When InGa2As2Sb in Cm, monoclinic is calculated with r2SCAN, the unit-cell volume is 642.2 Å³ and the number of formula units Z is 4.

We ran PBEsol on AgMo3 in P4/mmm and found that its unit-cell volume is 63.00 Å³ and its number of formula units Z is 1.

We ran SevenNet-l3i5 (machine-learned potential) on Gd2ZrO5 in Cmcm, orthorhombic and found that its unit-cell volume (Z = 4) is 529.3 Å³ and its volume per atom is 16.54 Å³.

We ran r2SCAN on Tl2SrSnTe4 in I-42m, tetragonal and found that its unit-cell volume (Z = 2) is 568.6 Å³.